Computed values

Within HSE06 hybrid DFT, antisite Al on the N sublattice in YAl7N8 [Cm] (position 2a, x/a = 0.7, y/b = 0, z/c = 0.01) is found to have an acceptor ionization energy (−/0) of 3.02 eV, a (−/0) level's depth below the conduction band minimum of 1.51 eV, a (2−/−) level relative to the valence band maximum of 3.51 eV and a (2−/−) level's depth below the conduction band minimum of 1.02 eV.